Q: What does r2SCAN give for cubic SnFeZr (F-43m, #216) (elements: metals)?
A: The formation energy E_f of the most favorable swap defect between two different elements is 2.36 eV.

Q: What does r2SCAN give for orthorhombic Mn5As4 (Cmc2_1, #36) (remark: another defect is cheaper)?
A: The formation energy E_f of the most favorable swap defect between two different elements is 3.09 eV.

Q: What does r2SCAN give for orthorhombic Ta3HfSi2 (Fmm2, #42)?
A: The formation energy E_f of the most favorable swap defect between two different elements is -0.06 eV.